Simulation summary

Formula	Space group	Method	Calculated band gap [eV]
ScInAlN3	P3m1	DFT (PBE)	1.66